We ran HSE06 with spin–orbit coupling on holes in SrCrO4 [I41/a] and found that its Seebeck coefficient at 600 K (doping 1e+18 per cm³) is 814 μV/K, its Seebeck coefficient at 600 K (doping 1e+19 per cm³) is 616 μV/K, its Seebeck coefficient at 600 K (doping 1e+20 per cm³) is 418 μV/K and its Seebeck coefficient at 600 K (doping 1e+21 per cm³) is 223 μV/K.
We ran r2SCAN with spin–orbit coupling on p-type carriers in AgLaSSe [R-3m, no. 166] and found that its Seebeck coefficient at 600 K (doping 1e+18 per cm³) is 750 μV/K, its Seebeck coefficient at 600 K (doping 1e+19 per cm³) is 552 μV/K, its Seebeck coefficient at 600 K (doping 1e+20 per cm³) is 355 μV/K and its Seebeck coefficient at 600 K (doping 1e+21 per cm³) is 169 μV/K.
When holes in AgBiZrS4 [Imma] is calculated with r2SCAN with spin–orbit coupling (remark: The undoped crystal's own electrons and holes change the coefficient by 10 μV/K or more up to 10¹⁸ per cm³ at 900 K, and the second set's often at heavier doping and lower temperature too. Those values hang on the gap, and on giving electrons and holes the same relaxation time. r2SCAN usually makes a gap too narrow. HSE06 gives these bands a gap of 1.32 eV), the Seebeck coefficient at 600 K (doping 1e+18 per cm³) is 608 μV/K, the Seebeck coefficient at 600 K (doping 1e+19 per cm³) is 411 μV/K, the Seebeck coefficient at 600 K (doping 1e+20 per cm³) is 223 μV/K and the Seebeck coefficient at 600 K (doping 1e+21 per cm³) is 65 μV/K.
When holes in YSc(BO3)2 [R-3] is calculated with r2SCAN with spin–orbit coupling, the Seebeck coefficient at 600 K (doping 1e+18 per cm³) is 803 μV/K, the Seebeck coefficient at 600 K (doping 1e+19 per cm³) is 605 μV/K, the Seebeck coefficient at 600 K (doping 1e+20 per cm³) is 407 μV/K and the Seebeck coefficient at 600 K (doping 1e+21 per cm³) is 214 μV/K.
When electrons as charge carriers in Cl2Cs2H6O6Te [P21/c, no. 14] is calculated with HSE06 with spin–orbit coupling, the Seebeck coefficient at 600 K (doping 1e+18 per cm³) is -550 μV/K, the Seebeck coefficient at 600 K (doping 1e+19 per cm³) is -353 μV/K and the Seebeck coefficient at 600 K (doping 1e+20 per cm³) is -168 μV/K.
We ran HSE06 with spin–orbit coupling on electrons as charge carriers in cubic antiperovskite Ca3OSi and found that its Seebeck coefficient at 600 K (doping 1e+18 per cm³) is -395 μV/K, its Seebeck coefficient at 600 K (doping 1e+19 per cm³) is -250 μV/K and its Seebeck coefficient at 600 K (doping 1e+20 per cm³) is -102 μV/K.
We ran HSE06 with spin–orbit coupling on electrons in CuGaTeS [Cc] and found that its Seebeck coefficient at 600 K (doping 1e+18 per cm³) is -352 μV/K, its Seebeck coefficient at 600 K (doping 1e+19 per cm³) is -174 μV/K and its Seebeck coefficient at 600 K (doping 1e+20 per cm³) is -100 μV/K.
When electrons as charge carriers in BBaF2GaO3 [P63/m, no. 176] is calculated with HSE06 with spin–orbit coupling, the Seebeck coefficient at 600 K (doping 1e+18 per cm³) is -488 μV/K, the Seebeck coefficient at 600 K (doping 1e+19 per cm³) is -292 μV/K and the Seebeck coefficient at 600 K (doping 1e+20 per cm³) is -121 μV/K.
We ran HSE06 with spin–orbit coupling on p-type carriers in Ca3LiO6Sb [R-3c, no. 167] and found that its Seebeck coefficient at 600 K (doping 1e+18 per cm³) is 835 μV/K, its Seebeck coefficient at 600 K (doping 1e+19 per cm³) is 637 μV/K, its Seebeck coefficient at 600 K (doping 1e+20 per cm³) is 439 μV/K and its Seebeck coefficient at 600 K (doping 1e+21 per cm³) is 242 μV/K.
When p-type carriers in BaPtSi [P213, no. 198] is calculated with r2SCAN with spin–orbit coupling (remark: The undoped crystal's own electrons and holes change the coefficient by 10 μV/K or more up to 10²¹ per cm³ at 300 K, up to 10²¹ at 600 K and up to 10²¹ at 900 K, and the second set's often at heavier doping and lower temperature too. Those values hang on the overlap, and on giving electrons and holes the same relaxation time. HSE06 gives these bands no gap), the Seebeck coefficient at 600 K (doping 1e+18 per cm³) is 10 μV/K, the Seebeck coefficient at 600 K (doping 1e+19 per cm³) is 10 μV/K, the Seebeck coefficient at 600 K (doping 1e+20 per cm³) is 10 μV/K and the Seebeck coefficient at 600 K (doping 1e+21 per cm³) is 12 μV/K.
When p-type carriers in orthorhombic SSn [Pnma, no. 62] is calculated with r2SCAN with spin–orbit coupling (remark: The undoped crystal's own electrons and holes change the coefficient by 10 μV/K or more up to 10¹⁸ per cm³ at 600 K and up to 10¹⁹ at 900 K, and the second set's often at heavier doping and lower temperature too. Those values hang on the gap, and on giving electrons and holes the same relaxation time. r2SCAN usually makes a gap too narrow. HSE06 gives these bands a gap of 0.66 eV), the Seebeck coefficient at 600 K (doping 1e+18 per cm³) is 436 μV/K, the Seebeck coefficient at 600 K (doping 1e+19 per cm³) is 308 μV/K, the Seebeck coefficient at 600 K (doping 1e+20 per cm³) is 143 μV/K and the Seebeck coefficient at 600 K (doping 1e+21 per cm³) is 38 μV/K.
We ran HSE06 with spin–orbit coupling on electrons as charge carriers in Ge4Ni4Zr3 [Immm, no. 71] and found that its Seebeck coefficient at 600 K (doping 1e+18 per cm³) is 19 μV/K, its Seebeck coefficient at 600 K (doping 1e+19 per cm³) is 18 μV/K, its Seebeck coefficient at 600 K (doping 1e+20 per cm³) is 17 μV/K and its Seebeck coefficient at 600 K (doping 1e+21 per cm³) is 4 μV/K.
When electrons as charge carriers in P2V [C2/m, no. 12] is calculated with HSE06 with spin–orbit coupling, the Seebeck coefficient at 600 K (doping 1e+18 per cm³) is -15 μV/K, the Seebeck coefficient at 600 K (doping 1e+19 per cm³) is -16 μV/K, the Seebeck coefficient at 600 K (doping 1e+20 per cm³) is -29 μV/K and the Seebeck coefficient at 600 K (doping 1e+21 per cm³) is -49 μV/K.
When p-type carriers in S4SeSn5 [C2/m, no. 12] is calculated with r2SCAN with spin–orbit coupling (remark: The undoped crystal's own electrons and holes change the coefficient by 10 μV/K or more up to 10¹⁹ per cm³ at 300 K, up to 10²⁰ at 600 K and up to 10²⁰ at 900 K, and the second set's often at heavier doping and lower temperature too. Those values, of which some even have their sign reversed, hang on the gap, and on giving electrons and holes the same relaxation time. r2SCAN usually makes a gap too narrow. HSE06 gives these bands a gap of 0.13 eV), the Seebeck coefficient at 600 K (doping 1e+18 per cm³) is -26 μV/K, the Seebeck coefficient at 600 K (doping 1e+19 per cm³) is 41 μV/K, the Seebeck coefficient at 600 K (doping 1e+20 per cm³) is 142 μV/K and the Seebeck coefficient at 600 K (doping 1e+21 per cm³) is 66 μV/K.
We ran HSE06 with spin–orbit coupling on p-type carriers in 3R-S2W [R3m, no. 160] and found that its Seebeck coefficient at 600 K (doping 1e+18 per cm³) is 522 μV/K, its Seebeck coefficient at 600 K (doping 1e+19 per cm³) is 326 μV/K, its Seebeck coefficient at 600 K (doping 1e+20 per cm³) is 146 μV/K and its Seebeck coefficient at 600 K (doping 1e+21 per cm³) is 63 μV/K.
We ran HSE06 with spin–orbit coupling on electrons as charge carriers in half-Heusler CoSnTa and found that its Seebeck coefficient at 600 K (doping 1e+18 per cm³) is -660 μV/K, its Seebeck coefficient at 600 K (doping 1e+19 per cm³) is -462 μV/K, its Seebeck coefficient at 600 K (doping 1e+20 per cm³) is -268 μV/K and its Seebeck coefficient at 600 K (doping 1e+21 per cm³) is -107 μV/K.
When p-type carriers in Ca2HfO6Zr [P21/c, no. 14] is calculated with r2SCAN with spin–orbit coupling, the Seebeck coefficient at 600 K (doping 1e+18 per cm³) is 788 μV/K, the Seebeck coefficient at 600 K (doping 1e+19 per cm³) is 590 μV/K, the Seebeck coefficient at 600 K (doping 1e+20 per cm³) is 394 μV/K and the Seebeck coefficient at 600 K (doping 1e+21 per cm³) is 216 μV/K.
When electrons in YBiMg2O6 [R3] is calculated with HSE06 with spin–orbit coupling, the Seebeck coefficient at 600 K (doping 1e+18 per cm³) is -510 μV/K, the Seebeck coefficient at 600 K (doping 1e+19 per cm³) is -315 μV/K, the Seebeck coefficient at 600 K (doping 1e+20 per cm³) is -139 μV/K and the Seebeck coefficient at 600 K (doping 1e+21 per cm³) is -35 μV/K.
We ran HSE06 with spin–orbit coupling on electrons in Y2AgAuO4 [P-6m2] and found that its Seebeck coefficient at 600 K (doping 1e+18 per cm³) is -608 μV/K, its Seebeck coefficient at 600 K (doping 1e+19 per cm³) is -412 μV/K, its Seebeck coefficient at 600 K (doping 1e+20 per cm³) is -229 μV/K and its Seebeck coefficient at 600 K (doping 1e+21 per cm³) is -101 μV/K.
We ran r2SCAN with spin–orbit coupling on p-type carriers in CaMoO6Sr2 [Pmmn, no. 59] and found that its Seebeck coefficient at 600 K (doping 1e+18 per cm³) is 749 μV/K, its Seebeck coefficient at 600 K (doping 1e+19 per cm³) is 551 μV/K, its Seebeck coefficient at 600 K (doping 1e+20 per cm³) is 354 μV/K and its Seebeck coefficient at 600 K (doping 1e+21 per cm³) is 174 μV/K.
When electrons as charge carriers in AuCsF6 [R-3, no. 148] is calculated with r2SCAN with spin–orbit coupling (remark: The electrons are so heavy that they may hop rather than move in bands, which the calculation assumes), the Seebeck coefficient at 600 K (doping 1e+18 per cm³) is -852 μV/K, the Seebeck coefficient at 600 K (doping 1e+19 per cm³) is -653 μV/K, the Seebeck coefficient at 600 K (doping 1e+20 per cm³) is -455 μV/K and the Seebeck coefficient at 600 K (doping 1e+21 per cm³) is -254 μV/K.
When electrons as charge carriers in hexagonal SZn is calculated with HSE06 with spin–orbit coupling, the Seebeck coefficient at 600 K (doping 1e+18 per cm³) is -380 μV/K and the Seebeck coefficient at 600 K (doping 1e+20 per cm³) is -61 μV/K.
We ran HSE06 with spin–orbit coupling on electrons in Ba2NiPtO6 [P-3m1] and found that its Seebeck coefficient at 600 K (doping 1e+18 per cm³) is -749 μV/K, its Seebeck coefficient at 600 K (doping 1e+19 per cm³) is -551 μV/K, its Seebeck coefficient at 600 K (doping 1e+20 per cm³) is -353 μV/K and its Seebeck coefficient at 600 K (doping 1e+21 per cm³) is -161 μV/K.
We ran HSE06 with spin–orbit coupling on p-type carriers in Ba2S3Zn [Pnma, no. 62] and found that its Seebeck coefficient at 600 K (doping 1e+18 per cm³) is 644 μV/K, its Seebeck coefficient at 600 K (doping 1e+19 per cm³) is 446 μV/K, its Seebeck coefficient at 600 K (doping 1e+20 per cm³) is 255 μV/K and its Seebeck coefficient at 600 K (doping 1e+21 per cm³) is 91 μV/K.
We ran r2SCAN with spin–orbit coupling on electrons as charge carriers in BeTe4Zn3 [P-43m, no. 215] and found that its Seebeck coefficient at 600 K (doping 1e+18 per cm³) is -595 μV/K, its Seebeck coefficient at 600 K (doping 1e+19 per cm³) is -398 μV/K, its Seebeck coefficient at 600 K (doping 1e+20 per cm³) is -217 μV/K and its Seebeck coefficient at 600 K (doping 1e+21 per cm³) is -94 μV/K.
When electrons as charge carriers in Ag2CdO4Si [I-4, no. 82] is calculated with HSE06 with spin–orbit coupling, the Seebeck coefficient at 600 K (doping 1e+18 per cm³) is -449 μV/K, the Seebeck coefficient at 600 K (doping 1e+19 per cm³) is -255 μV/K and the Seebeck coefficient at 600 K (doping 1e+20 per cm³) is -95 μV/K.
When electrons as charge carriers in CdTe2Zn [P-4m2, no. 115] is calculated with r2SCAN with spin–orbit coupling, the Seebeck coefficient at 600 K (doping 1e+18 per cm³) is -298 μV/K, the Seebeck coefficient at 600 K (doping 1e+19 per cm³) is -128 μV/K and the Seebeck coefficient at 600 K (doping 1e+20 per cm³) is -52 μV/K.
We ran HSE06 with spin–orbit coupling on electrons in anorpiment (As2S3) [P-1] and found that its Seebeck coefficient at 600 K (doping 1e+18 per cm³) is -655 μV/K, its Seebeck coefficient at 600 K (doping 1e+19 per cm³) is -456 μV/K, its Seebeck coefficient at 600 K (doping 1e+20 per cm³) is -262 μV/K and its Seebeck coefficient at 600 K (doping 1e+21 per cm³) is -85 μV/K.
We ran r2SCAN with spin–orbit coupling on electrons as charge carriers in S3SiTl2 [P-1, no. 2] and found that its Seebeck coefficient at 600 K (doping 1e+18 per cm³) is -669 μV/K, its Seebeck coefficient at 600 K (doping 1e+19 per cm³) is -471 μV/K, its Seebeck coefficient at 600 K (doping 1e+20 per cm³) is -275 μV/K and its Seebeck coefficient at 600 K (doping 1e+21 per cm³) is -93 μV/K.
When electrons as charge carriers in rocksalt CdS is calculated with HSE06 with spin–orbit coupling, the Seebeck coefficient at 600 K (doping 1e+18 per cm³) is -494 μV/K, the Seebeck coefficient at 600 K (doping 1e+19 per cm³) is -299 μV/K and the Seebeck coefficient at 600 K (doping 1e+20 per cm³) is -124 μV/K.
When electrons as charge carriers in Ba2Te3 [P-1, no. 2] is calculated with r2SCAN with spin–orbit coupling (remark: The undoped crystal's own electrons and holes change the coefficient by 10 μV/K or more up to 10¹⁸ per cm³ at 900 K, and the second set's often at heavier doping and lower temperature too. Those values hang on the gap, and on giving electrons and holes the same relaxation time. r2SCAN usually makes a gap too narrow. HSE06 gives these bands a gap of 1.41 eV), the Seebeck coefficient at 600 K (doping 1e+18 per cm³) is -599 μV/K, the Seebeck coefficient at 600 K (doping 1e+19 per cm³) is -402 μV/K, the Seebeck coefficient at 600 K (doping 1e+20 per cm³) is -212 μV/K and the Seebeck coefficient at 600 K (doping 1e+21 per cm³) is -73 μV/K.
When p-type carriers in Na2O3Si [Cmc21, no. 36] is calculated with HSE06 with spin–orbit coupling, the Seebeck coefficient at 600 K (doping 1e+18 per cm³) is 834 μV/K, the Seebeck coefficient at 600 K (doping 1e+19 per cm³) is 636 μV/K, the Seebeck coefficient at 600 K (doping 1e+20 per cm³) is 437 μV/K and the Seebeck coefficient at 600 K (doping 1e+21 per cm³) is 240 μV/K.